Simulation summary

## V2MoSe4Te2 (P3m1)
r²SCAN+rVV10 results
average volume per atom: 23 Å3/atom